Crystal & Symmetry & Functional & Result \\
\hline
cesium tantalum tungsten oxide CsTaWO$_6$ & No. 46 & r2SCAN & unit-cell volume (36 atoms) 563.4 Å³ \\
Hf2GaP & P63/mmc & AM05 & unit-cell volume 147.9 Å³; number of formula units Z 2 \\